Rb2CaPaS4 (P2/m, no. 10) | r2SCAN+rVV10 | distance between the nearest protactinium and sulfur atoms 2.71 Å | distance between the nearest calcium and sulfur atoms 2.86 Å | distance between the nearest rubidium and sulfur atoms 3.26 Å
Au3AsS4 (Pmn21, no. 31) | r2SCANh+SOC | V/N 25.9 Å^3/atom
NiPt3Si4 (P21/m, no. 11) | r2SCAN | dimensionless electron–phonon coupling (EPC) strength λ 0.36 | partial λ of the lowest three phonon branches relative to λ_tot 15 % | superconducting Tc 0.12 K | anisotropic superconducting transition temperature 0.16 K | Tc (McMillan) 0.14 K | Allen-Dynes superconducting critical temperature 0.14 K
ZnSnSbP (Cc, no. 9) | r2SCAN+rVV10 | mean onsite force constant of the zinc atoms 101 N/m | mean onsite force constant of the tin atoms 161 N/m | mean onsite force constant of the antimony atoms 141 N/m | mean onsite force constant of the phosphorus atoms 162 N/m
AgIrAsO6 (P-31c, no. 163) | r2SCAN | net spin moment 0.00 μB/atom
BiNiTaO6 (P42nm, no. 102), temperature: 300 K | r2SCAN+U | κ_lat 8.1 W m-1 K-1 | lattice contribution to thermal conductivity in the isotopically pure limit 8.2 W m-1 K-1 | polycrystalline lattice thermal conductivity (100 nm grain size) 5.2 W m-1 K-1 | lattice heat diffusivity 3.0 mm²/s | CV 2.69 MJ/(m³ K) | heat-capacity-weighted anharmonic phonon linewidth as a percentage of frequency 1.8
BaCaTaNbO6 (F-43m) | SCAN+rVV10 | formation energy -3.15 eV per atom
δ-tungstia | HSE06 | clamped-ion dielectric permittivity ε(∞) 4.88 | RI 2.21 | birefringence δ 0.224 | sub-gap reflectivity R 0.142 | optical polarizability 7.21 Å³ per formula unit; vs experiment: WO3 (P21/c): electronic permittivity = 5 (300 K), refractive index = 2.3, size of the birefringence = 0.42 (single crystal, 298 K, maximum birefringence, modified Chaulnes method)
MgZnO2 (Pmc21), (010) surface, ending in ZnO over MgO, from the bulk band edges | HSE06 | E_vac − E_CBM 3.59 eV
ordered Na0.5Li0.5NbO2 (P-3m1, no. 164), superlattice with 1/1 periodicity | PET-MAD-S 1.6 (machine-learned potential) | shear modulus (VRH average) 93.23 GPa | Hill Young's modulus EH 227.6 GPa | Γ-point frequency of the computational cell's topmost phonon branch 651.9 1/cm | Hill-averaged Poisson ratio 0.221 | speed of sound (longitudinal, polycrystalline) 6.776 km/s | shear sound speed (polycrystalline) 4.056 km/s
Rb2BeGeO4 (Fddd) | r2SCAN | distance between the nearest beryllium and oxygen atoms 1.67 Å | distance between the nearest germanium and oxygen atoms 1.76 Å | distance between the nearest rubidium and oxygen atoms 2.97 Å
Ba5LaSe6 (C2/m) | r2SCAN+rVV10 | density of states at the Fermi energy 0.24 per eV per atom
BS2F3 (C2/c, no. 15), electrons | HSE06+SOC | thermoelectric power at 600 K and a carrier density of 1e+18 cm⁻³ -764 uV/K | thermoelectric power at 600 K and a carrier density of 1e+19 cm⁻³ -566 uV/K | thermoelectric power at 600 K and a carrier density of 1e+20 cm⁻³ -368 uV/K | thermoelectric power at 600 K and a carrier density of 1e+21 cm⁻³ -174 uV/K
NbSbSe4 (P4122, no. 91) | r2SCAN+rVV10 | V/N 26.4 Å^3/atom
hafnon (hafnium(IV) silicate), H-Ti pair (H_i–Ti_Hf) | HSE06 | net magnetic moment of the defect with charge +1 0 μB | net magnetic moment of the defect with charge 0 1 μB | net magnetic moment of the defect with charge -2 1 μB | net magnetic moment of the defect with charge -3 2 μB
Ag3Sc3TiS8 (R-3m) | r2SCAN | Pugh's ductility index (B/G) 5.16 | longitudinal elastic wave velocity (vl) 4.53 km/s | transverse sound velocity 1.78 km/s | mean sound speed 2.02 km/s | TD 220 K | minimum lattice thermal conductivity κ_min 0.61 W m-1 K-1